Computed values

- ordered Mg0.75Cd0.25Se (#215): Boltzmann equation in r2SCAN ratio of the best direction's lattice thermal conductivity to the worst's at 300 K by the Boltzmann equation in r2SCAN 1.00, lattice thermal conductivity in its worst direction at 300 K by the Boltzmann equation in r2SCAN 9.35 W/(m K), mean width of the phonons, as a share of their frequency, in r2SCAN at 300 K 0.8 %, mean lattice thermal conductivity at 300 K by the Boltzmann equation in r2SCAN 9.35 W/(m K)
- LaYCo (Immm), at 4 GPa: PBEsol (remark: without LO-TO splitting) highest zone-center phonon 202 cm⁻¹
- (100)-oriented ScMoGaGe3 surface (#5): r2SCAN surface energy 1.22 J/m²
- Re4S4Te3Se (#160), under biaxial strain of +1% in the (0001) plane, other dimensions fixed: rMS-RPBEl energy relative to the unstrained cell 2.337 meV/atom, mean in-plane stress, positive in tension 1.819 GPa
- MnNp2Cl8 (C2/m): HSE06 sizes of the largest moments within atomic spheres (Mn) 4.50 μB, sizes of the largest moments within atomic spheres (Np) 3.68 μB
- Rh2PdPt6 (#12): r2SCAN elastic constant (C46) -62.2 GPa
- Hf3Mo2Ag (#123): r2SCAN interband ε2 (3 eV) 18, interband ε2 (5 eV) 11
- Ba2ZrTiO6 (#225), O monovacancy (VO): HSE06 (remark: further charges may be stable) transition level above valence band (+2/+1) 3.63 eV, transition level below conduction band (+2/+1) 0.23 eV, transition level above valence band (+1/0) 3.82 eV, transition level below conduction band (+1/0) 0.05 eV
- ordered NiTe0.5S0.5 (#164): r2SCAN+rVV10 volume 18.4 Å³ per atom
- beta-In(IO3)3: r2SCAN+rVV10 electron density of states mass 1.0 m_e, effective density of conduction states at 300 K 2.5e+19 per cm³, distance to the next conduction band 0.67 eV, hole mass 5.5 m_e, hole density of states mass 12 m_e, effective density of valence states at 300 K 1e+21 per cm³
- AlN, O–Si complex (ON–SiAl): HSE06 binding energy (positive if they attract) (Fermi level at the valence band's top) -1.11 eV, binding energy (positive if they attract) (Fermi level at mid-gap) -1.11 eV, binding energy (positive if they attract) (Fermi level at the conduction band's bottom) 1.44 eV, binding energy (positive if they attract) (between neutral defects) 2.16 eV
- Mo2Ni (#139): r2SCAN interband ε2 (0.5 eV) 66, interband ε2 (0.75 eV) 57, interband ε2 (1 eV) 59, interband ε2 (1.25 eV) 55, interband ε2 (1.5 eV) 43, interband ε2 (2 eV) 34
- AgCu2I2Br2 (#111), superlattice, 2/2 stacking: PBEsol density of states within about 0.4 eV of the Fermi level 0.774 states/eV per atom
- Ta2VB6 (P6/mmm): r2SCAN permittivity at 633 nm (ε1) -8.6, permittivity at 633 nm (ε2) 18
- BeZnSn2As4 (#82), hole carriers: HSE06+SOC Seebeck coefficient at 600 K (doping 1e+18 per cm³) 530 μV/K, Seebeck coefficient at 600 K (doping 1e+19 per cm³) 337 μV/K, Seebeck coefficient at 600 K (doping 1e+20 per cm³) 169 μV/K, Seebeck coefficient at 600 K (doping 1e+21 per cm³) 69 μV/K
- TlCr(SeO4)2 (P-3): HSE06 calculated least direct gap 4.66 eV, calculated band gap with spin-orbit coupling 4.61 eV